Simulation summary

r2SCAN+rVV10 with independent particles and HSE06's gap, at long wavelengths run on orthorhombic CuGePS [Pca2₁, No. 29] finished: long-wave birefringence by independent particles = 0.125, long-wave refractive index by independent particles = 3.22
r2SCAN+rVV10 with independent particles and HSE06's gap, at long wavelengths run on monoclinic Li₂BaNb₄O₈ [P2₁/m, No. 11] finished: long-wave birefringence by independent particles = 0.775, long-wave refractive index by independent particles = 2.77
r2SCAN with independent particles and HSE06's gap, at long wavelengths run on monoclinic Mg₂ZnS₃ [Cc, No. 9] finished: long-wave birefringence by independent particles = 0.005, long-wave refractive index by independent particles = 2.07
an independent-particle absorption spectrum (r2SCAN, shifted to HSE06's gap) run on cubic Ca₃Ga₂Si₃O₁₂ [Ia3̄d, No. 230] finished: long-wave birefringence by independent particles = 0.000, spread of the onset of absorption between polarisations = 0.00 eV, long-wave refractive index by independent particles = 1.75, electronic permittivity by independent particles = 3.05, absorption coefficient at 589 nm = 0.00 per μm, birefringence at 589 nm, if that lies below the direct gap = 0.000 [measured: refractive index = 1.771 (at 589 nm)]